DFT results

[PET-OMat-S (machine-learned potential)] IrNb₃Pt₂ (space group P4/mmm, no. 123): unit cell volume (6 atoms) = 98.42 Å³
[DFT-HSE06] PtW₂ (space group I4/mcm, no. 140): unit cell volume (12 atoms) = 194.2 Å³, volume per atom = 16.18 Å³
[HSE06+D3] BrI₂ (space group C2, no. 5) (remark: doubtful: it relaxed to a cell whose proportions differ from the given one's by over 8%): unit cell volume = 547.3 Å³, number of atoms in the cell = 12
[BEEF-vdW] HfS₅TeTiZr (space group P1, no. 1): unit cell volume (Z = 1) = 225.3 Å³
[DFT-HSE06] S₂Zr (space group P2₁/m, no. 11): unit cell volume (6 atoms) = 121.8 Å³, volume per atom = 20.30 Å³
[DFT-r2SCAN] H₅Mg₂Rh (space group P4/nmm, no. 129): unit cell volume (Z = 2) = 142.6 Å³
[PET-OMAD-S (machine-learned potential)] AuClI₂K₄ (space group P1̄, no. 2): unit cell volume (16 atoms) = 614.0 Å³, volume per atom = 38.38 Å³
[HISS] post-perovskite MgO₃Si: unit cell volume (20 atoms) = 159.6 Å³, volume per atom = 7.981 Å³
[DFT-PBEsol] ZnTe (space group P6422): unit cell volume (6 atoms) = 150.9 Å³
[DFT-r2SCAN] InPd₄RhSe (space group P4/mmm, no. 123): unit cell volume = 114.2 Å³, number of atoms in the cell = 7
[rMS-RPBEl] LaPt3Al2 (space group P6/mmm): unit cell volume = 108.4 Å³, number of formula units Z = 1
[r2SCAN+rVV10] Cs₂O (space group Fm3̄m, no. 225): unit cell volume (Z = 4) = 359.6 Å³, volume per atom = 29.97 Å³
[DFT-PBEsol] WSi3O8 (space group C2): unit cell volume = 393.6 Å³, number of atoms in the cell = 24, volume per atom = 16.40 Å³
[mBEEF] La2ScGe2 (space group Immm): unit cell volume = 261.9 Å³, number of formula units Z = 2
[PET-MAD-S 1.6 (machine-learned potential)] AsCd (space group P6₃/mmc, no. 194) (remark: doubtful: it relaxed to a cell whose proportions differ from the given one's by over 8%): unit cell volume (Z = 2) = 89.60 Å³, volume per atom = 22.40 Å³
[DFT-r2SCAN] CuLa₂O₅Y (space group C2/m, no. 12): unit cell volume (Z = 4) = 626.0 Å³, volume per atom = 17.39 Å³